DFT results

BaCo(SeO3)2 (#15) by r2SCAN+U → elastic constant (C44) 31.8 GPa, elastic constant (C55) 16.3 GPa, elastic constant (C66) 19.4 GPa, elastic constant (C15) -15.3 GPa, elastic constant (C25) -12.1 GPa, elastic constant (C35) -17.6 GPa